Simulation summary

formula & space group & method & result \\
\hline
Nb2V9Zr & R-3m & DFT-r2SCAN & conventional cell volume (hexagonal axes, Z = 3) 550.8 Å³ \\
rhombohedral Ni3S2 & - & MS2 & volume of the unit cell (hexagonal axes) 195.3 Å³; number of formula units Z 3 \\
Cl6CoMnTl2 & P-3m1 & PET-OMat-S (machine-learned potential) & volume of the unit cell 265.6 Å³; number of formula units Z 1 \\
AlLaO3 & P3m1 & DFT (LDA) & unit cell volume 63.04 Å³; number of formula units Z 1 \\